Computed values

NaPbVO₄ in P1̄ by DFT-r2SCAN => volume of the unit cell (Z = 4) 408.8 Å³
ZnAs in Pbca by DFT-r2SCAN => volume of the unit cell (Z = 8) 310.7 Å³